C₄H₁₂Br₂CuN₂₀ (space group P4nc, no. 104) | PBEsol+D3(BJ) | computed VBM–CBM gap: 0.55 eV
Rb₂NaCoH₆ (space group P-3m1, no. 164) | r2SCAN | K_0: 14 GPa
ScAu₂Ga₄ (space group R-3m, no. 166) | SevenNet-0 (machine-learned potential) (remark: doubtful: it relaxed to a cell whose proportions differ from the given one's by over 8%) | lowest optical-branch frequency at the BZ center (negative for an imaginary mode): 32.63 cm-1
Ag₃TaSSe₃ (space group R3m, no. 160) | r2SCAN+D3(BJ)-ATM | lowest optical-branch frequency at the BZ center (negative for an imaginary mode): 33.95 cm-1 | mean electronic dielectric constant ε_∞: 5.000 | directionally averaged long-wavelength refractive index: 2.236 | n_e − n_o: 0.027